First-principles data

At the LDA level, NbIO4F2 [P1] (remark: doubtful: it includes the strain energy of another functional's geometry) shows an energy of mixing from IO2F and NbO2F in the Cc structure of -3.103 meV/atom.